Computed values

body-centered tetragonal In(101) grown on hexagonal MoTe2(0001) / r2SCAN+rVV10 (remark: this method failed a lab check: work of separation) / work of separation (WoS): 0.47 J/m^2
orthorhombic Sn2S3(101) grown on cubic LaAlO3(110) / r2SCAN+rVV10 / work of separation (WoS): 0.339 J/m^2 / minimum interfacial distance: 2.31 Å / interface dipole Δ: 0.235 eV
MoN-terminated MoN(11−20) (δ-MoN structure) with a CuPd(110) overlayer / r2SCAN+rVV10 / interfacial cleavage energy: 3.19 J/m^2 / min(W_sep, 2γ_metal): 3.19 J/m^2 / wetting angle θ: 50.6 degrees / interfacial distance: 2.11 Å
tetragonal Nb5Te4(110) grown on cubic TmAu(110) / r2SCAN+rVV10 / work of separation (WoS): 1.45 J/m^2 / minimum interfacial distance: 3.03 Å / work function of Nb5Te4 minus that of TmAu: 0.29 eV
P63/mmc Tb(0001) on Pmmn Cu3Al(001) / r2SCAN+rVV10 / work of separation (WoS): 2.96 J/m^2 / minimum interfacial distance: 2.60 Å / work function of Tb minus that of Cu3Al: -1.53 eV
Ir(001) on ZrO2(100) (polar orthorhombic hafnia structure) / r2SCAN+rVV10 (remark: this method failed a lab check: a work of adhesion's change between two substrates) / interfacial cleavage energy: 2.02 J/m^2 / min(W_sep, 2γ_metal): 2.02 J/m^2 / wetting angle θ: 116 degrees
orthorhombic Sr3GeO(100) grown on cubic MgTe2(110), lattice match 2 / r2SCAN+rVV10 / work of separation (WoS): 1.71 J/m^2 / minimum interfacial distance: 2.80 Å / interface dipole Δ: -1.87 eV
monoclinic BiO2(001) grown on rhombohedral MgAl2Se4(0001), lattice match 2 / r2SCAN+rVV10 / work of separation (WoS): 0.544 J/m^2 / minimum interfacial distance: 1.73 Å / interface dipole Δ: 1.11 eV
TaC(001) (rock salt structure) with a Na(110) overlayer / r2SCAN+rVV10 / interfacial cleavage energy: 0.90 J/m^2 / min(W_sep, 2γ_metal): 0.53 J/m^2 / wetting angle θ: 0 degrees / interfacial distance: 2.56 Å
rhombohedral Ag3AsSe3(11-20) grown on tetragonal SrWO4(112) / r2SCAN+rVV10 / work of separation (WoS): 0.46 J/m^2 / minimum interfacial distance: 2.33 Å / interface dipole Δ: 0.24 eV
fcc Cu(100) grown on tetragonal ZnGeAs2(100) / r2SCAN+rVV10 (remark: this method failed a lab check: work of separation) / work of separation (WoS): 1.84 J/m^2
I4/mcm Ba3SiO5(001) on Fm-3m SrO(100) / r2SCAN+rVV10 / work of separation (WoS): 0.585 J/m^2 / minimum interfacial distance: 2.42 Å / interface dipole Δ: -0.582 eV
tetragonal Hf3Ge(110) grown on rutile RuO2(100) / r2SCAN+rVV10 / work of separation (WoS): 6.30 J/m^2 / minimum interfacial distance: 1.99 Å / work function of Hf3Ge minus that of RuO2: -1.88 eV
Fm-3m TaN(100) on Im-3m Ra(110) / r2SCAN+rVV10 / work of separation (WoS): 0.99 J/m^2 / minimum interfacial distance: 2.87 Å / work function of TaN minus that of Ra: 0.64 eV
In(101) on LiYF4(101) (scheelite structure) / r2SCAN+rVV10 (remark: this method failed a lab check: a work of adhesion's change between two substrates) / interfacial cleavage energy: 0.290 J/m^2 / min(W_sep, 2γ_metal): 0.294 J/m^2 / wetting angle θ: 116 degrees
orthorhombic Nb5B6(010) grown on tetragonal Sr3SiO5(101) / r2SCAN+rVV10 (remark: this method failed a lab check: work of separation) / work of separation (WoS): 1.90 J/m^2